Calculated properties

Formula; Symmetry; System; Method; Remark; Result; experiment
monoclinic Y₂Ni₂Si₂C; C2/m, #12; -; DFT (r2SCAN); -; "permittivity at 633 nm (ε1) 2.9; permittivity at 633 nm (ε2) 12"; -
monoclinic HfAu₉; C2/m, #12; -; DFT (r2SCAN); -; "reflectance (450 nm) 56 %; reflectance (550 nm) 58 %; reflectance (633 nm) 63 %; reflectance (650 nm) 64 %"; -
MnHf4(PO4)6; R-3; -; r2SCAN+U; -; "field gradient Vzz (Mn) -3.59 ×10²¹ V/m²; field gradient's asymmetry (Mn) 0.00; quadrupole coupling size (Mn) 28.6 MHz; highest NQR line (Mn) 8.59 MHz; field gradient Vzz (P) -1.59 ×10²¹ V/m²; field gradient's asymmetry (P) 0.52"; -
3C-SiC; F-43m; Al on Si's site next to a vacancy of Si; hybrid DFT (HSE06); "Al_Si–v_Si can rearrange into a lower defect; v_Si can rearrange into a lower defect"; binding energy (positive if they attract) (Al_Si(-1) + v_Si(-1) → Al_Si–v_Si(-2)) -0.52 eV; -
orthorhombic Pt₂SiS₂; Pbcn, #60; -; DFT (r2SCAN); -; net magnetic moment 0.00 μB per atom; -
TaPtAl; F-43m; -; DFT (PBEsol); -; "lowest optical phonon at the zone centre (negative if imaginary) 182.8 cm⁻¹; birefringence (extraordinary less ordinary index) 0.000"; -
zircon-type LuPO4; I41/amd; -; vdW-DF-C09; -; theoretical band gap 5.95 eV; band gap 8.27 eV (approximate)
rhombohedral TlLuNb₆Cl₁₈; R3, #146; -; DFT (r2SCAN); -; theoretical band gap 1.11 eV; -
monolayer PtTe2 on IrTe2; -; -; r2SCAN+rVV10; -; "unrelaxed work of separation 0.549 J/m²; spacing 2.96 Å; work function of the contact 5.11 eV; change of vacuum level on adding the sheet -0.526 eV"; -
CsRbTlF3; P21/m; -; DFT (r2SCAN); -; "energy above hull 63 meV/atom; cohesive energy 3.50 eV/atom; density 5.39 g/cm³; formation energy with spin-orbit coupling -2.452 eV/atom"; -
SrHF; P4/nmm; -; DFT (r2SCAN); -; mean electron effective mass 0.70 electron masses; -
Nb3As; P42/n; -; DFT (r2SCAN); -; "states at the Fermi level per eV per atom of its element (Nb 4d) 0.69; states at the Fermi level per eV per atom of its element (As 4s) 0.009; states at the Fermi level per eV per atom of its element (As 4p) 0.087"; -
monoclinic RbCuPuBr₆; C2/c, #15; -; r2SCAN+U+rVV10; -; net magnetic moment 0.44 μB per atom; -
monoclinic CaZn(SO₄)₂; C2/m, #12; site: Zn; r2SCAN+U ΔSCF, scaled to measurement; -; estimated energy of Ce³⁺'s lowest 4f-5d absorption 4.03 eV; -
cubic Pt₆AuSb; Fm3̄m, #225; -; PET-OMat-S (machine-learned potential); -; bulk modulus 195 GPa; -
trigonal La₃O₂S; P3̄m1, #164; -; hybrid DFT (HSE06); -; lowest optical phonon at the zone centre (negative if imaginary) 93.05 cm⁻¹; -
hexagonal Ho₆CoBi₂; P6̄2m, #189; -; r2SCAN+rVV10; -; "field gradient Vzz (Co) 3.48 ×10²¹ V/m²; field gradient's asymmetry (Co) 0.00; quadrupole coupling size (Co) 35.3 MHz; highest NQR line (Co) 7.57 MHz; field gradient Vzz (Bi) -5.47 ×10²¹ V/m²; field gradient's asymmetry (Bi) 0.00"; -
tetragonal CaGeP₂; I4̄2d, #122; -; r2SCAN shifted to the HSE06 gap; -; "theoretical onset above band gap 0.99 eV; onset of direct absorption at 10 per μm 2.80 eV; direct absorption at 589 nm 0.00 per μm; efficiency of an ideal solar cell 0.5 μm thick by direct absorption 7.5 %"; -
cubic NaUF₆; Fm3̄m, #225; -; r2SCAN+U; -; "mean Bader basin volume (Na) 8.2 Å³; mean Bader basin volume (U) 15.7 Å³; mean Bader basin volume (F) 18.0 Å³"; -
tetragonal Ti₃MoGe₂; P4/mmm, #123; -; PET-MAD-S 1.6 (machine-learned potential); without LO-TO splitting; highest zone-center phonon frequency 283 cm⁻¹; -
rhombohedral copper chromium disulfide; R3m, #160; -; GW (G₀W₀@r2SCAN); -; "quasiparticle weight at valence top 0.71; quasiparticle weight at conduction bottom 0.69"; -
(111) cubic Ir₃Rh surface; Pm3̄m, #221; slab thickness = 17.6 Å; r2SCAN+SOC; doubtful; density of states within about 0.2 eV of the Fermi level 1.019 states/eV per atom; -
trigonal palladium thiophosphate; P3̄m1, #164; vacant sulfur site, Wyckoff 2d, x = 1/3, y = 2/3, z = 0.6; DD-RSH-CAM; -; "transition level above valence band (0/-1) 3.15 eV; transition level below conduction band (0/-1) 0.11 eV"; -
monoclinic MgSc₅S₆; C2/m, #12; -; DFT (r2SCAN); -; "colour CIELAB (L*) 80; colour CIELAB (a*) -4; colour CIELAB (b*) 66; colour CIELAB (C*) 66"; -